Simulation summary

GGA-PBE run on Co5Cu (P-3m1) (remark: another spin order may be lower) finished: magnetic moment = 8.16 μB per formula unit
vdW-DF-cx run on zirconium nitride chloride (ZrNCl) (R-3m, rhombohedral) finished: magnetic moment = 0.00 μB per formula unit